RbGa3Br8 (space group C2/m, #12) was studied in r2SCAN+rVV10, where its theoretical band gap equals 3.5 eV.
YPSe3 (space group P21/c) was studied in r2SCAN+rVV10, where its theoretical band gap equals 0.9 eV.
Within HSE, Ba3BiPu2O9 (space group P-3m1) is found to have a theoretical band gap of 2.0 eV.
Within HSE, MgFeP2O7 (space group P-1) is found to have a theoretical band gap of 4.3 eV.
Zn2Si2P3Sb (space group C2, #5) was studied in r²SCAN, where its theoretical band gap equals 1.2 eV.
Within HSE06+D3, ZnTe (space group F-43m, #216) is found to have a theoretical band gap of 2.4 eV. In experiments on it, the band gap is 2.28 eV (cubic, 300 K, direct).
the SrPdAuSn2 (100) surface (space group P4/nmm, #129) (film thickness 4.7 Å) was studied in HSE, where its theoretical band gap equals 0.0 eV.
ZnBeTe2 (space group P-4m2) was studied in HSE, where its theoretical band gap equals 2.5 eV.
Within HSE, BiAuO3 (space group Pnma, #62) is found to have a theoretical band gap of 2.0 eV.
Within HSE, Mg4B6O13 (space group I-43m, #217) is found to have a theoretical band gap of 6.7 eV.
TaCuZn2 (space group P4mm, #99) was studied in vdW-DF2, where its theoretical band gap equals 0.0 eV.
RhPdAs (space group P4/nmm, #129) was studied in HSE, where its theoretical band gap equals 0.0 eV.
Within HSE, Cs3NdNb2O8 (space group P-3m1, #164) (remark: 4f levels left out) is found to have a theoretical band gap of 5.8 eV.
ScTiCoRu (space group F-43m, #216) was studied in r²SCAN, where its theoretical band gap equals 0.0 eV.
Within r²SCAN, SrAlOsO6 (space group P312) is found to have a theoretical band gap of 0.4 eV.
Within SOGGA, Cd2MnSe3 (space group P63mc) (on the lattice of Cd2MnS3) is found to have a theoretical band gap of 0.0 eV.